compound & space group & theory & result \\
\hline
SnHf$_3$O$_8$ & P$\bar{4}$3m & MACE-MPA-0 (machine-learned potential) & conventional cell volume (Z = 1) 135.2 Å³ \\
Ag$_3$GeF$_7$ & R3m & DFT (PBEsol) & unit cell volume (hexagonal axes) 426.6 Å³; number of formula units Z 3 \\
CrSi (chromium monosilicide) & P2$_1$/c & DFT (PBEsol) & unit cell volume (8 atoms) 93.20 Å³ \\
trigonal cadmium hafnium chloride (CdHfCl₆) & P-31c, #163 & r2SCAN+rVV10 & unit cell volume (16 atoms) 423.7 Å³; volume per atom 26.48 Å³ \\